## Ca2TiSiO6 [#123]
PBE results
unit cell volume: 105.9 Å³
number of atoms in the cell: 10
volume per atom: 10.59 Å³

## Sr2MnAlO6 [#123]
SevenNet-l3i5 (machine-learned potential) results
unit cell volume: 114.7 Å³
number of atoms in the cell: 10

## CsCu2Br3 [#63]
r²SCAN results
cell volume V (24 atoms): 704.9 Å³

## Au2CuAl [#123]
r²SCAN results
conventional cell volume (4 atoms): 60.75 Å³

## Zr2Ni6Rh [C2/m]
r²SCAN results
volume of the unit cell: 237.2 Å³
number of formula units Z: 2

## ordered CdSe0.5Te0.5 [#25]
Stillinger-Weber (force field) results
unit cell volume: 368.8 Å³
number of atoms in the cell: 12

## Pd2RhIn3 [#164]
PBEsol results
unit-cell volume: 100.9 Å³
number of atoms in the cell: 6
volume per atom: 16.82 Å³

## SrZnC2O6 [#148]
HSE06 results
unit-cell volume (hexagonal axes, Z = 3): 350.8 Å³
volume per atom: 11.69 Å³

## Ba2Sr5Bi3P2 [I4/mmm]
r²SCAN+rVV10 results
unit cell volume (24 atoms): 950.6 Å³
volume per atom: 39.61 Å³

## Ag2InBS4 [#82]
r²SCAN+rVV10 results
volume of the conventional unit cell: 319.0 Å³
number of formula units Z: 2
volume per atom: 19.94 Å³

## Ge6SnTe8 [#148]
rev-vdW-DF2 results
unit cell volume (hexagonal axes): 1362 Å³
number of formula units Z: 3

## YPtSb [#216]
r²SCAN results
conventional cell volume (12 atoms): 285.5 Å³
volume per atom: 23.79 Å³

## Zn3FeS4 [#121]
r²SCAN results
volume of the unit cell (Z = 2): 313.0 Å³

## FeGe [#221]
optB86b-vdW results
volume of the conventional unit cell (2 atoms): 24.16 Å³

## ZrNH [Pnma]
r²SCAN results
unit cell volume: 110.4 Å³
number of formula units Z: 4
volume per atom: 9.200 Å³

## NaVN2 [#227]
SG4 results
cell volume: 545.1 Å³
number of atoms in the cell: 32
volume per atom: 17.03 Å³

## V2MoO6 [#136]
r²SCAN results
volume of the unit cell (Z = 2): 180.6 Å³

## NbTi2SiC4 [Pm]
r²SCAN results
remark: doubtful: a reported test of magnetic order or of stability may not show what is said of it
volume of the conventional unit cell (16 atoms): 187.5 Å³

## GeHfO3 [#38]
PBE results
cell volume: 142.9 Å³
number of atoms in the cell: 10
volume per atom: 14.29 Å³

## beta-PbO2
LDA results
unit cell volume: 83.01 Å³
number of formula units Z: 2

## ZrSiO4 [#216]
rigid-ion Morse (force field) results
unit cell volume (Z = 4): 585.0 Å³

## Cu3Co3Te8 [#166]
r²SCAN results
conventional cell volume (hexagonal axes): 941.6 Å³
number of formula units Z: 3
volume per atom: 22.42 Å³

## MoPt5 [#189]
PET-OMAD-S (machine-learned potential) results
conventional cell volume: 89.50 Å³
number of formula units Z: 1
volume per atom: 14.92 Å³

## EuCu2Ga2 [#129]
PBEsol results
unit cell volume (10 atoms): 173.6 Å³

## WTiO4 [#44]
PBEsol results
unit-cell volume: 192.5 Å³
number of atoms in the cell: 12

## fluorite-type SiO2
rVV10 results
unit cell volume: 98.22 Å³
number of formula units Z: 4
volume per atom: 8.185 Å³

## CsSr2BiO5 [#71]
PBEsol results
volume of the conventional unit cell: 314.7 Å³
number of formula units Z: 2

## PuNi3-type GdFe3
r²SCAN results
unit cell volume (hexagonal axes, Z = 9): 574.6 Å³

## AgNi2InSb [P3m1]
PET-OMat-S (machine-learned potential) results
volume of the unit cell: 87.42 Å³
number of atoms in the cell: 5
volume per atom: 17.48 Å³

## TiAl3 [#69]
rev-vdW-DF2 results
unit cell volume: 254.4 Å³
number of atoms in the cell: 16
volume per atom: 15.90 Å³

## SrLaZnTaO6 [#216]
PBEsol results
cell volume V: 506.5 Å³
number of atoms in the cell: 40

## SrMgPdSi2 [#119]
PET-OMat-S (machine-learned potential) results
cell volume (10 atoms): 200.4 Å³